Simulation summary

We ran r2SCAN+U+rVV10 on RbSrVCl6 (space group P312) and found that its saturation magnetization is 0.082 T.
We ran r2SCAN+rVV10 on Ba<sub>2</sub>Ni<sub>2</sub>Ge (space group R-3m) and found that its saturation magnetization is 0.085 T and its spin polarization at E<sub>F</sub> is 13 %.
We ran r2SCAN on Cr2Rh3Ir3 (space group P-6m2) and found that its saturation magnetization is 0.13 T and its spin polarization at E<sub>F</sub> is 28 %.
We ran r2SCAN+U on KNaWF<sub>6</sub> (space group P-31c) and found that its saturation magnetization is 0.15 T.
We ran r2SCAN on ScHfNiRu (space group F-43m) and found that its saturation magnetization is 0.034 T and its spin polarization at E<sub>F</sub> is -7 %.
When NiCu (space group P4/nmm) is calculated with r2SCAN, the saturation magnetization is 0.33 T and the spin polarization at E<sub>F</sub> is -54 %.
When Ta6Fe5Ru (space group Cmmm) is calculated with r2SCAN, the saturation magnetization is 0.38 T and the spin polarization at E<sub>F</sub> is 62 %.
When CeBr<sub>2</sub>F (space group R3m) is calculated with r2SCAN+rVV10, the saturation magnetization is 0.11 T.
We ran r2SCAN on Ca4ScMg5 (space group P4/mmm) and found that its saturation magnetization is 0.010 T and its spin polarization at E<sub>F</sub> is -1 %.
When LaY<sub>4</sub>Mg<sub>5</sub> (space group P4/mmm) is calculated with r2SCAN, the saturation magnetization is 0.009 T and the spin polarization at E<sub>F</sub> is -8 %.
We ran r2SCAN+U on SrCa7Mn6Ti2O22 (space group P1) and found that its saturation magnetization is 0.37 T and its spin polarization at E<sub>F</sub> is 100 %.
When Na<sub>3</sub>CeU<sub>2</sub>Se<sub>6</sub> (space group C2/m) is calculated with r2SCAN+rVV10, the saturation magnetization is 0.25 T.
We ran r2SCAN+U on CrHfTiO<sub>6</sub> (space group P4<sub>2</sub>nm) and found that its saturation magnetization is 0.24 T.
We ran r2SCAN+U+rVV10 on CsV<sub>2</sub>Br<sub>6</sub> (space group C2/m) and found that its saturation magnetization is 0.19 T and its spin polarization at E<sub>F</sub> is 100 %.
We ran r2SCAN+U on Fr3WF8 (space group I-42m) and found that its saturation magnetization is 0.048 T.
We ran r2SCAN+U on BaCuPdF<sub>6</sub> (space group C2) and found that its saturation magnetization is 0.079 T.